Crystal	Symmetry	Method	Result
BaScCuSe3	P21/m	r2SCAN meta-GGA	cell volume (Z = 2) 302.2 Å³; volume per atom 25.18 Å³
monoclinic MnSe<sub>2</sub>O<sub>5</sub>	C2/c	MACE-MPA-0 (machine-learned potential)	unit-cell volume (Z = 4) 479.6 Å³
δ′-niobium mononitride	-	DFT (PBE)	cell volume (4 atoms) 42.85 Å³
monoclinic VHf<sub>3</sub>Se<sub>6</sub>Te<sub>2</sub>	Pm	rVV10	unit cell volume (12 atoms) 313.0 Å³; volume per atom 26.08 Å³
orthorhombic V<sub>3</sub>Al<sub>2</sub>SiO<sub>8</sub>	Amm2	r2SCAN+U	unit cell volume (112 atoms) 1098 Å³; volume per atom 9.800 Å³
TaWRu3Co3	P4mm	optB88-vdW	unit-cell volume (8 atoms) 105.7 Å³; volume per atom 13.21 Å³
triclinic TiCa<sub>4</sub>N<sub>4</sub>	P-1	r2SCANh	unit-cell volume (Z = 2) 281.0 Å³; volume per atom 15.61 Å³
trigonal Be<sub>6</sub>Cd<sub>2</sub>S<sub>5</sub>Te<sub>3</sub>	P3m1	PET-MAD-S 1.6 (machine-learned potential)	unit cell volume 317.7 Å³; number of formula units Z 1
trigonal Ti<sub>4</sub>HfS<sub>10</sub>	P-3m1	r2SCAN+D3(BJ)	unit cell volume 295.2 Å³; number of formula units Z 1
tetragonal SnZn<sub>2</sub>AuLa	I4mm	SG4	unit cell volume 214.5 Å³; number of formula units Z 2
orthorhombic zinc germanium dinitride	Pna2<sub>1</sub>	r2SCAN meta-GGA	cell volume V 181.6 Å³; number of formula units Z 4
RbLaPt4	P-3m1	r2SCAN+rVV10	unit cell volume 243.4 Å³; number of formula units Z 2